Computed values

formula, symmetry, theory, result
BaLaAgTe2Se, Cmcm, r2SCAN+rVV10, principal component of the electric field gradient at the silver site -1.87 ×10²¹ V/m²; asymmetry parameter η of the Ag EFG tensor 0.28; principal component of the electric field gradient at the barium site -1.81 ×10²¹ V/m²; asymmetry parameter η of the Ba EFG tensor 0.35; size of the Ba NMR quadrupolar coupling C_Q 10.3 MHz; highest ν_NQR(Ba) 5.26 MHz
Y3Mg4Pt4, Immm, r²SCAN, principal component of the electric field gradient at the magnesium site -0.95 ×10²¹ V/m²; asymmetry parameter η of the Mg EFG tensor 0.29; size of the Mg NMR quadrupolar coupling C_Q 4.57 MHz; highest ν_NQR(Mg) 1.35 MHz
Sr2ZnSbO6, P2_1/c, r²SCAN, principal component of the electric field gradient at the strontium site -2.99 ×10²¹ V/m²; asymmetry parameter η of the Sr EFG tensor 0.07; size of the Sr NMR quadrupolar coupling C_Q 22.0 MHz; highest ν_NQR(Sr) 3.67 MHz; principal component of the electric field gradient at the zinc site 0.17 ×10²¹ V/m²; asymmetry parameter η of the Zn EFG tensor 0.92
Au2BiTe, R-3m, r2SCAN+rVV10, principal component of the electric field gradient at the bismuth site -1.46 ×10²¹ V/m²; asymmetry parameter η of the Bi EFG tensor 0.00; size of the Bi NMR quadrupolar coupling C_Q 14.9 MHz; highest ν_NQR(Bi) 2.49 MHz; principal component of the electric field gradient at the tellurium site 12.6 ×10²¹ V/m²; asymmetry parameter η of the Te EFG tensor 0.00
ScCuGe, Pnma, r²SCAN, principal component of the electric field gradient at the scandium site -1.06 ×10²¹ V/m²; asymmetry parameter η of the Sc EFG tensor 0.74; size of the Sc NMR quadrupolar coupling C_Q 5.66 MHz; highest ν_NQR(Sc) 1.14 MHz; principal component of the electric field gradient at the copper site -1.18 ×10²¹ V/m²; asymmetry parameter η of the Cu EFG tensor 0.48
Rb2YTe3O12, R-3m, r²SCAN, principal component of the electric field gradient at the rubidium site -1.09 ×10²¹ V/m²; asymmetry parameter η of the Rb EFG tensor 0.00; size of the Rb NMR quadrupolar coupling C_Q 3.50 MHz; highest ν_NQR(Rb) 1.75 MHz; principal component of the electric field gradient at the yttrium site -1.83 ×10²¹ V/m²; asymmetry parameter η of the Y EFG tensor 0.00
Fe5Zn2B2, Cmce, r²SCAN, principal component of the electric field gradient at the zinc site 4.22 ×10²¹ V/m²; asymmetry parameter η of the Zn EFG tensor 0.72; size of the Zn NMR quadrupolar coupling C_Q 12.4 MHz; highest ν_NQR(Zn) 3.45 MHz; principal component of the electric field gradient at the boron site -0.07 ×10²¹ V/m²; asymmetry parameter η of the B EFG tensor 0.06
MgZn2Br6·6H2O, Immm, r2SCAN+rVV10, principal component of the electric field gradient at the magnesium site 0.47 ×10²¹ V/m²; asymmetry parameter η of the Mg EFG tensor 0.94; size of the Mg NMR quadrupolar coupling C_Q 2.26 MHz; highest ν_NQR(Mg) 0.603 MHz; principal component of the electric field gradient at the zinc site 2.49 ×10²¹ V/m²; asymmetry parameter η of the Zn EFG tensor 0.24
LiBaH3, Pm-3m, r²SCAN, principal component of the electric field gradient at the lithium site 0.00 ×10²¹ V/m²; principal component of the electric field gradient at the barium site 0.00 ×10²¹ V/m²; principal component of the electric field gradient at the hydrogen site 0.105 ×10²¹ V/m²; asymmetry parameter η of the H EFG tensor 0.00; size of the H NMR quadrupolar coupling C_Q 0.0073 MHz; highest ν_NQR(H) 0.0055 MHz
Ca2Zn3Al6, P-62m, r²SCAN, principal component of the electric field gradient at the calcium site -0.45 ×10²¹ V/m²; asymmetry parameter η of the Ca EFG tensor 0.00; size of the Ca NMR quadrupolar coupling C_Q 0.442 MHz; highest ν_NQR(Ca) 0.095 MHz; principal component of the electric field gradient at the zinc site 2.51 ×10²¹ V/m²; asymmetry parameter η of the Zn EFG tensor 0.56
TlAlF4, I4/mcm, r²SCAN, principal component of the electric field gradient at the thallium site 3.28 ×10²¹ V/m²; asymmetry parameter η of the Tl EFG tensor 0.00; principal component of the electric field gradient at the aluminum site -2.25 ×10²¹ V/m²; asymmetry parameter η of the Al EFG tensor 0.00; size of the Al NMR quadrupolar coupling C_Q 7.99 MHz; highest ν_NQR(Al) 2.40 MHz
Sr2Ga3Ge, Fmmm, r²SCAN, principal component of the electric field gradient at the germanium site -2.73 ×10²¹ V/m²; asymmetry parameter η of the Ge EFG tensor 0.22; size of the Ge NMR quadrupolar coupling C_Q 12.9 MHz; highest ν_NQR(Ge) 2.15 MHz